Calculations on α-BaZn2As2 (Pnma) with DFT-r2SCAN yield a bulk modulus K of 59 GPa.